Calculated properties

Q: What does DFT (PBEsol) give for MgZrTeO₆ in P312 ((112̄0) in-plane biaxial strain of +1%)?
A: The mean atomic volume is 12.2 Å³/atom.

Task: estimate the r²SCAN+U result for Tl₃UI₂F₆ in C2/m.
Answer: electron density-of-states effective mass 29 m0, effective conduction band density of states (300 K) 3.9e+21 per cm³, energy offset of the next same-spin conduction band 0.00 eV, energy distance to the bottom of the conduction band of opposite spin 0.05 eV, hole effective mass 0.65 m0 and mh* (DOS) 0.88 m0

Task: estimate the MACE-MPA-0+D3(BJ) (machine-learned potential) result for a sheet of Sr₂ZnO₂I₂ in I4/mmm (3-layer).
Answer: cleavage energy Ecl 0.34 J/m²

Task: estimate the r2SCAN meta-GGA result for La₂SiO₄(CN₂) in P2₁/c (remark: without LO-TO splitting).
Answer: highest-frequency Γ mode without LO–TO splitting 2068 cm-1

Task: estimate the r²SCAN+rVV10 result for La₃GeSe₂ in Immm.
Answer: ⟨ε2^inter⟩ (800–2500 nm) 4.3

Task: estimate the HSE06 hybrid DFT result for C₇H₁₂N₂O₂ in P1̄.
Answer: computed Eg^dir 6.27 eV and computed band gap including spin-orbit coupling 6.14 eV

Q: What does r2SCAN meta-GGA give for SrCuTeF in P4/nmm (uniaxial [100] strain of +1.2%)?
A: The energy difference ΔE with respect to the unstrained lattice is 0.796 meV/atom and the axial stress under uniaxial loading (tensile positive) is 1.026 GPa.

Q: What does r2SCAN meta-GGA give for CaRh6P4 in P-6m2?
A: The elastic tensor component C11 is 342 GPa, the elastic tensor component C12 is 138 GPa, the elastic tensor component C13 is 169 GPa and the elastic tensor component C33 is 287 GPa.

Task: estimate the r2SCAN meta-GGA result for HfPd6Sn in P4/mmm.
Answer: interband contribution to ε2 at 3 eV 14 and interband contribution to ε2 at 5 eV 7.8

Q: What does r²SCAN+rVV10 with HSE06 band edges give for a P6₃/mmc Co (0001)/Pm3̄m SrZrO₃ (100) Schottky contact (remark: this method failed a lab check: a barrier's change between two metals on one substrate)?
A: The n-SBH is 2.13 eV and the p-SBH is 2.72 eV.

Task: estimate the r²SCAN+U result for SnVO₄ in Cmmm (calculated at 300 K).
Answer: lattice thermal conductivity 22 W/m-K, kL (no isotope scattering) 23 W/m-K, lattice thermal conductivity at a grain size of 100 nm 14 W/m-K, thermal diffusivity of the lattice 8.0 mm²/s, isochoric volumetric heat capacity 2.79 MJ/(m³ K) and heat-capacity-weighted anharmonic phonon linewidth as a percentage of frequency 1.7

Task: estimate the r²SCAN+rVV10 result for K(110) on CaF2(111) (fluorite structure).
Answer: equilibrium interface separation deq 2.74 Å